{"compound": "Ti3Rh", "space_group": "Pm-3n", "method": "DFT-r2SCAN", "Ti 3d electron count per atom (filled states)": 2.9, "occupied Ti 3d band center relative to the Fermi level [eV]": -1.31, "Rh 4d electron count per atom (filled states)": 8.3, "occupied Rh 4d band center relative to the Fermi level [eV]": -2.92}